Task: estimate the r²SCAN result for orthorhombic BaZnOS in Cmcm.
Answer: optical dielectric constant calculated with r2SCAN 4.78